Calculated properties

elpasolite cesium lithium lanthanum chloride
functional: DFT-r2SCAN
lowest optical phonon frequency at Γ (imaginary shown as negative): 27.04 cm⁻¹

Ta2NbRu3 [P4/mmm]
functional: PET-OMAD-S (machine-learned potential)
lowest optical phonon frequency at Γ (imaginary shown as negative): 66.44 cm⁻¹

LiPtCu [Imma]
functional: SevenNet-0 (machine-learned potential)
lowest optical phonon frequency at Γ (imaginary shown as negative): 44.06 cm⁻¹

YAlN2 [P3m1], at 6 GPa
functional: DFT-PBEsol
lowest optical phonon frequency at Γ (imaginary shown as negative): 166.0 cm⁻¹
direction-averaged lattice contribution to the thermal conductivity at 300 K: 25.25 W/(m K)
phonon thermal conductivity κ_ph in the plane normal to c at 300 K: 27.38 W/(m K)
c-axis component of the lattice thermal conductivity tensor at 300 K: 20.98 W/(m K)
Tr(κ_L)/3 at 300 K with zero isotopic mass variance: 25.25 W/(m K)